According to derived from a search for surface states (r²SCAN), Ba₄In₆O₁₃ (No. 45) (remark: may differ on a face or cut of like energy) has a share of the crystal's semilocal gap that the face keeps of 100 %.
At the derived from a search for surface states (r²SCAN+rVV10) level, Mg6ZnAlSbTe7 (Pm) (remark: may differ on a face or cut of like energy; a learned potential puts a cut that couldn't be used 0.07 J/m² lower) shows a share of the crystal's semilocal gap that the face keeps of 87 %.